DFT results

Crystal  Space group  Functional  Computed E_g [eV]
rhombohedral CsPbSeF  R-3m  HSE06  2.20